Q: What does revPBE give for LuCoC2 (space group Amm2)?
A: The spin contribution to the Co magnetic moment is 0.00 μB.